When ZrNiRhIr in Pmmm, no. 47 is calculated with r²SCAN, the electric field gradient (EFG) V_zz at zirconium nuclei is 2.25 ×10²¹ V/m², the electric field gradient asymmetry η at the zirconium nucleus is 0.39, the absolute value of eQV_zz/h at the zirconium nucleus is 9.57 MHz, the highest Zr NQR frequency is 2.79 MHz and the electric field gradient (EFG) V_zz at nickel nuclei is 0.80 ×10²¹ V/m².

We ran r²SCAN on TaSb3O8 in Pc, no. 7 and found that its electron effective mass m* is 0.59 mₑ.

When glassy Ta0.73Ti0.19Zr0.08O2.365 is calculated with r2SCAN+rVV10 (remark: a learned potential made the glass), the mass per unit volume is 6.87 g/cm^3.

When C4H6MnO5 in Pna21, no. 33 is calculated with r2SCAN+U+rVV10, the electron effective mass m* is 3.00 mₑ.

We ran r²SCAN on Pt4Au in Immm and found that its average interband ε₂ between 800 and 2500 nm is 80.

When BaB2Te2S6 in P-1, no. 2 is calculated with r2SCAN+rVV10, the mean Bader charge on barium atoms is 1.55 e, the mean Bader charge on boron atoms is 1.77 e, the mean Bader charge on tellurium atoms is 0.57 e and the mean Bader charge on sulfur atoms is -1.04 e.

We ran r2SCAN with HSE06 band edges on Ca on Sr's site in SrCaSn in Pnma (in the growth that favours it most) and found that its E_form (E_F at midgap) is 0.06 eV.

We ran r²SCAN on SrIrPd2Ga4 in R-3m and found that its L* (CIELAB colour) is 78, its a* is -4, its CIELAB b* is 12 and its chroma C* is 13.

We ran r2SCAN+rVV10 with HSE06 band edges on the monoclinic Sr2B2O5(101)/orthorhombic Y3GaO6(110) heterojunction and found that its valence-band edge of the film above that of the substrate is 0.13 eV and its conduction-band edge of the film above that of the substrate is 0.86 eV.

When BaSrPd2As2 in P-3m1, no. 164 is calculated with r2SCAN+rVV10, the single-crystal elastic constant C11 is 135 GPa, the single-crystal elastic constant C12 is 79.0 GPa, the single-crystal elastic constant C13 is 36.9 GPa, the single-crystal elastic constant C33 is 92.5 GPa, the single-crystal elastic constant C44 is 29.4 GPa and the single-crystal elastic constant C14 is 3.4 GPa.

When positive charge carriers (holes) in InS in P-6m2, no. 187 is calculated with HSE06 + spin-orbit coupling, the Seebeck coefficient at 900 K and a carrier concentration of 1e+18 cm⁻³ is 604 μV/K, the Seebeck coefficient at 900 K and a carrier concentration of 1e+19 cm⁻³ is 406 μV/K and the Seebeck coefficient at 900 K and a carrier concentration of 1e+20 cm⁻³ is 214 μV/K.

When MgIr3B in R-3m, no. 166 is calculated with r²SCAN, the electric field gradient (EFG) V_zz at magnesium nuclei is 1.81 ×10²¹ V/m², the electric field gradient asymmetry η at the magnesium nucleus is 0.00, the absolute value of eQV_zz/h at the magnesium nucleus is 8.73 MHz, the highest Mg NQR frequency is 2.62 MHz and the electric field gradient asymmetry η at the boron nucleus is 0.00.

We ran r²SCAN on Cu4BrCl5 in Pmmn, no. 59 and found that its convex hull distance ΔE_hull is 16 meV per atom, its cohesive energy of the solid is 2.99 eV/atom and its theoretical density is 3.99 g/cm^3.

When BaCoP2O7 in P-1 is calculated with r2SCAN+U and HSE06, the position of the strongest infrared absorption band is 1057 cm^-1, the IR intensity of the most intense mode is 1273 km/mol, the ΣI_IR is 7022 km/mol and the maximum polar LO phonon wavenumber is 1260 cm^-1.

When Tm6Mn23 in Fm-3m, no. 225 is calculated with r²SCAN, the D(E_F) is 0.44 per eV per atom.

When MgMnPd2 in Pmma, no. 51 is calculated with r²SCAN, the formation energy per atom is -0.52 eV/atom.

We ran r²SCAN on the (0001) surface of C14 Laves phase TiFe2 in P63/mmc (ending in 3 Fe over Ti) and found that its work function Φ is 4.57 eV.

We ran r²SCAN on Hf2Cu4ZnAl in P-3m1, no. 164 and found that its Hf 5d PDOS at E_F (states/eV/Hf atom) is 0.78, its Cu 3d PDOS at E_F (states/eV/Cu atom) is 0.095, its Zn 3d PDOS at E_F (states/eV/Zn atom) is 0.010 and its Al 3p PDOS at E_F (states/eV/Al atom) is 0.26.

We ran r2SCAN+U+rVV10 on Bi2AlO5 in Pmc21, no. 26 (non-spin-polarized) and found that its theoretical density is 8.20 g/cm^3.

When Ga on the Si site in IrNiSi in F-43m, no. 216 (substituted fraction x = 1/8) is calculated with PET-OMat-S (machine-learned potential), the substitutional energy is 1.64 eV.

We ran r2SCAN with HSE06 band edges on Li on Sr's site in Sr2B5O9(OH)·H2O in P1 (site 1a at 0.0 0.81 0.48, in the growth that favours it most) (remark: further charges may be stable) and found that its E_form (E_F at midgap) is 0.20 eV.

When C20H18 in C2, no. 5 is calculated with r2SCAN+rVV10, the distance between the nearest carbon and hydrogen atoms is 1.08 Å and the shortest C–C distance is 1.34 Å.

When TaFeSn4 in P4/nbm, no. 125 is calculated with r²SCAN, the magnetic polarization (J = μ_0M) from r2SCAN is 0.00 T.

We ran r²SCAN on Sr3Pd3Zn in C2/m, no. 12 and found that its mean Bader charge on strontium atoms is 1.30 e, its mean Bader charge on palladium atoms is -1.28 e and its mean Bader charge on zinc atoms is -0.05 e.